triclinic SnSiGeO6 [P1] / r2SCAN meta-GGA / unit-cell volume: 129.3 Å³ / number of atoms in the cell: 9 / volume per atom: 14.37 Å³
hexagonal Hf2P [P-62m] / RPBE / unit-cell volume: 165.6 Å³ / number of formula units Z: 3
trigonal CsInVCl6 [P312] / MACE-MPA-0 (machine-learned potential) (remark: not the ground state) / unit-cell volume (Z = 1): 304.9 Å³ / volume per atom: 33.88 Å³
MnTe [R-3m] / PBEsol+U / unit-cell volume (hexagonal axes, Z = 3): 148.5 Å³ / volume per atom: 24.74 Å³
SnSb2Te4 [I-4m2] / PET-OMAD-S (machine-learned potential) / unit-cell volume: 451.4 Å³ / number of formula units Z: 2
rhombohedral NaYF4 (sodium yttrium tetrafluoride) [R-3m] / rVV10 / unit-cell volume (hexagonal axes, 18 atoms): 252.3 Å³ / volume per atom: 14.01 Å³
Ag3Zn8AuSc4O16 [P-3m1] / r2SCAN meta-GGA / unit-cell volume (32 atoms): 409.3 Å³
Al5AsSb4 [R3m] / SG4 / unit-cell volume (hexagonal axes, 30 atoms): 833.7 Å³
orthorhombic Ag2Al [Cmcm] / DFT-LDA / unit-cell volume (12 atoms): 188.4 Å³
BaSrTiSnO6 [I-4] / MACE-MPA-0+D3(BJ) (machine-learned potential) / unit-cell volume (Z = 2): 262.0 Å³ / volume per atom: 13.10 Å³
tetragonal BaSrTiO4 [P4/nmm] / r2SCAN meta-GGA / unit-cell volume (14 atoms): 202.3 Å³
hexagonal ZnBe2Te3 [P6_1] / r2SCAN+rVV10 / unit-cell volume (36 atoms): 870.5 Å³